RbLiSiF6 (P312) | DFT-HSE06 | theoretical minimum vertical gap between the valence and conduction bands 9.39 eV | theoretical SOC-corrected band gap 9.31 eV
LaIr3Pt2 (P6/mmm) | DFT-r2SCAN | heat of formation -0.6 eV per atom